{"compound": "As4 Cu3 K2 O12", "space_group": "C2/m", "method": "r2SCAN", "nearest neighbours (As–O) [Å]": 1.66, "nearest neighbours (Cu–O) [Å]": 1.94, "nearest neighbours (K–O) [Å]": 2.79}
{"compound": "Gd3AlO6", "space_group": "Cmc21", "method": "r2SCAN", "volume [Å³ per atom]": 13.6}
{"compound": "Cd1 Pd7", "space_group": "Fm-3m", "system": "+2.4% biaxial strain in the (110) plane, other dimensions held", "method": "r2SCAN", "mean distance to the nearest neighbour [Å]": 2.790, "shortest distance from Cd to its first shell of neighbours [Å]": 2.790, "longest distance from Cd to its first shell of neighbours [Å]": 2.857}
{"compound": "Mg3RuZn8", "space_group": "P3m1", "method": "r2SCAN", "plasma frequency [eV]": 2.41, "rms Fermi velocity [×10⁵ m/s]": 4.32, "resistivity times mean free path [×10⁻¹⁶ Ω m²]": 46.6, "lowest plasma frequency [eV]": 2.07, "highest plasma frequency [eV]": 2.57, "resistivity times mean free path along best axis [×10⁻¹⁶ Ω m²]": 45.1}
{"compound": "Ge4 N4 Pt1 Zn1", "space_group": "P42/mcm", "method": "vdW-DF-cx", "calculated smallest direct gap [eV]": 1.560}
{"compound": "Al3 Rh2", "space_group": "I4/mmm", "method": "LAK", "density of states within about 0.2 eV of the Fermi level [states/eV per atom]": 0.571}
{"compound": "Br5 Cd1 K1 Zn1", "space_group": "C2/c", "method": "r2SCAN+rVV10", "formation energy [eV per atom]": -1.26}
{"compound": "Ca2 O17 P6", "space_group": "P21", "method": "r2SCAN", "mean Bader charge (Ca) [e]": 1.70, "mean Bader charge (P) [e]": 3.88, "mean Bader charge (O) [e]": -1.57}
{"compound": "Ba5 Ga5 Sn1", "space_group": "P-6m2", "system": "(0001) face, BaSn termination above Ba", "method": "r2SCAN", "work function [eV]": 2.82}
{"compound": "Ba1 Ce1 F8 Na2", "space_group": "I-4m2", "method": "HSE06", "calculated least direct gap [eV]": 4.73, "calculated band gap with spin-orbit coupling [eV]": 4.57, "calculated least direct gap with spin-orbit coupling [eV]": 4.57}
{"compound": "NaBiO3(0001) on Ge(100)", "method": "r2SCAN+rVV10", "work of separation [J/m²]": 2.63, "shortest distance across [Å]": 1.76, "interface dipole [eV]": -0.99}
{"compound": "Co1 Ni1 Rh1 Ta1", "space_group": "Pmmm", "method": "r2SCAN + spin-orbit coupling", "orbital moments (spins along a, Co) [μB]": 0.036, "orbital moments (spins along a, Rh) [μB]": 0.005, "orbital moments (spins along c, Co) [μB]": 0.055}